DFT results

| Formula | Symmetry | Theory | Result |
|---|---|---|---|
| monoclinic MgHgO10 | C2/m | DFT-PBEsol | unit cell volume 268.2 Å³; number of formula units Z 2 |
| tetragonal Li2PbGeS4 | I-42m | r²SCAN+rVV10 | unit cell volume 329.4 Å³; number of atoms in the cell 16 |
| monoclinic Mn2Au4Cu3 | C2/m | PET-OMat-S (machine-learned potential) | volume of the unit cell 273.1 Å³; number of formula units Z 2; volume per atom 15.17 Å³ |
| cubic GeTe | Fm-3m | PW91 | cell volume V 217.2 Å³; number of atoms in the cell 8; volume per atom 27.15 Å³ |